compound	symmetry	method	result
Ca3PBr3	Pm-3m	PET-OMAD-S (machine-learned potential)	Voigt–Reuss–Hill shear modulus 26.74 GPa; VRH Young's modulus 65.82 GPa; elastic stiffness c11 95.49 GPa; elastic stiffness c12 13.33 GPa; elastic stiffness c44 19.93 GPa; VRH Poisson's ratio 0.231
Pd4Ag3Au	R-3m	SevenNet-l3i5 (machine-learned potential)	Voigt–Reuss–Hill shear modulus 42.11 GPa; VRH Young's modulus 114.7 GPa; elastic stiffness c11 202.9 GPa; elastic stiffness c12 106.5 GPa; elastic stiffness c13 94.61 GPa; elastic stiffness c33 248.3 GPa